DFT results

Ag$_2$GeWO$_6$ (R$\bar{3}$, #148)
functional: r2SCAN
enthalpy of formation: -1.42 eV atom⁻¹

Rh2PbBi (P-6m2)
functional: PBEsol with the coupling to phonons
Sommerfeld coefficient: 6.22 mJ/(mol K²)

RbKS (P4/nmm, #129)
functional: r2SCAN
V/N: 33.8 A^3/atom

BaSbS$_3$ (P2$_1$/c, #14), gap: G0W0, wavelength: 589, thickness: 500
functional: r2SCAN
calculated E$_P$ at the smallest direct gap: 0.24 eV

AuCuSn$_2$ (P$\bar{3}$m1, #164)
functional: PET-MAD-S 1.6 (machine-learned potential)
K$_0$: 83 GPa

RaCeF6 (R-3m)
functional: r2SCAN
magnetization M: 0.00 μB/atom

Nb2WCN2 (P3m1)
functional: PBEsol
remark: without LO-TO splitting
ω$_{max}$(Γ): 711 cm-1

TaRuPt$_4$Si (P4/mmm, #123)
functional: r2SCAN
remark: the magnetic order is undecided
maximum atomic magnetic moment μ$_{max}$: 0.43 μ_B
magnetization: 0.07 T
magnitude of the spin polarisation of the Fermi-level density of states: 61 %
energetic preference for ferromagnetism over the lowest-lying alternative ordering: 2 meV per magnetic atom